First-principles data

DFT (r2SCAN) run on LaScSi3 [Cmcm] finished: energy above the ground-state hull = 53 meV atom⁻¹, cohesive energy = 5.11 eV/atom, electronic density of states at the Fermi level N(EF) = 0.40 per eV per atom, unrenormalised electronic heat capacity coefficient = 4.75 mJ/(mol K²), theoretical density = 4.40 g/cm^3
DFT (r2SCAN) run on Ni2SeS [No. 122] finished: energy above the ground-state hull = 89 meV atom⁻¹, cohesive energy = 4.03 eV/atom, electronic density of states at the Fermi level N(EF) = 0.98 per eV per atom, unrenormalised electronic heat capacity coefficient = 9.24 mJ/(mol K²), theoretical density = 5.59 g/cm^3
DFT (r2SCAN) run on Y3RhPt2Ga2Sn [Amm2] finished: energy above the ground-state hull = 22 meV atom⁻¹, cohesive energy = 5.34 eV/atom, electronic density of states at the Fermi level N(EF) = 0.66 per eV per atom, unrenormalised electronic heat capacity coefficient = 14.04 mJ/(mol K²), theoretical density = 9.37 g/cm^3, energy of formation including the spin-orbit interaction = -1.096 eV/atom
DFT (r2SCAN) run on Fe3NiSi4 [No. 146] finished: energy above the ground-state hull = 0.0 meV atom⁻¹, cohesive energy = 5.01 eV/atom, electronic density of states at the Fermi level N(EF) = 0.18 per eV per atom, unrenormalised electronic heat capacity coefficient = 3.52 mJ/(mol K²), theoretical density = 6.50 g/cm^3
DFT (r2SCAN) run on SrLaRu2Ge2 [No. 99] finished: energy above the ground-state hull = 28 meV atom⁻¹, cohesive energy = 4.97 eV/atom, electronic density of states at the Fermi level N(EF) = 0.69 per eV per atom, unrenormalised electronic heat capacity coefficient = 9.72 mJ/(mol K²), theoretical density = 6.98 g/cm^3
DFT (r2SCAN) run on Sc2RuCu2 [I4/mmm] finished: energy above the ground-state hull = 0.0 meV atom⁻¹, cohesive energy = 4.86 eV/atom, electronic density of states at the Fermi level N(EF) = 0.41 per eV per atom, unrenormalised electronic heat capacity coefficient = 4.85 mJ/(mol K²), theoretical density = 6.81 g/cm^3
DFT (r2SCAN) run on PdCu4Ag [No. 216] finished: energy above the ground-state hull = 74 meV atom⁻¹, cohesive energy = 3.75 eV/atom, electronic density of states at the Fermi level N(EF) = 0.42 per eV per atom, unrenormalised electronic heat capacity coefficient = 5.94 mJ/(mol K²), theoretical density = 9.91 g/cm^3
DFT (r2SCAN) run on Ti5Nb5Mo2 [No. 12] finished: energy above the ground-state hull = 48 meV atom⁻¹, cohesive energy = 5.57 eV/atom, electronic density of states at the Fermi level N(EF) = 1.27 per eV per atom, unrenormalised electronic heat capacity coefficient = 35.8 mJ/(mol K²), theoretical density = 7.21 g/cm^3
DFT (r2SCAN) run on MnFe2Pd5 [No. 55] finished: energy above the ground-state hull = 37 meV atom⁻¹, cohesive energy = 4.36 eV/atom, electronic density of states at the Fermi level N(EF) = 0.40 per eV per atom, unrenormalised electronic heat capacity coefficient = 7.44 mJ/(mol K²), theoretical density = 10.06 g/cm^3
DFT (r2SCAN) run on Li2PaZrS4 [P2/m] finished: energy above the ground-state hull = 39 meV atom⁻¹, cohesive energy = 5.10 eV/atom, electronic density of states at the Fermi level N(EF) = 0.40 per eV per atom, unrenormalised electronic heat capacity coefficient = 7.52 mJ/(mol K²), theoretical density = 5.04 g/cm^3, energy of formation including the spin-orbit interaction = -1.724 eV/atom
DFT (r2SCAN) run on Ca3NiSn3 [No. 12] finished: energy above the ground-state hull = 0.0 meV atom⁻¹, cohesive energy = 3.60 eV/atom, electronic density of states at the Fermi level N(EF) = 0.36 per eV per atom, unrenormalised electronic heat capacity coefficient = 5.95 mJ/(mol K²), theoretical density = 4.85 g/cm^3, energy of formation including the spin-orbit interaction = -0.647 eV/atom
DFT (r2SCAN) run on MoMn4Ru [F-43m] finished: energy above the ground-state hull = 235 meV atom⁻¹, cohesive energy = 4.01 eV/atom, electronic density of states at the Fermi level N(EF) = 0.98 per eV per atom, unrenormalised electronic heat capacity coefficient = 13.92 mJ/(mol K²), theoretical density = 8.71 g/cm^3